Simulation summary

## Cu4SnTe4 in P6_3mc
r2SCAN+rVV10 results
net magnetization: 0.00 μB/atom

## Ca2Zr2N3 in R-3m
optB86b-vdW results
net magnetization: 0.00 μB/atom

## Na2ZnGaF8 in Cmmm
DFT-r2SCAN results
net magnetization: 0.00 μB/atom

## Zr2WO7 in Pc
r2SCAN+rVV10 results
net magnetization: 0.00 μB/atom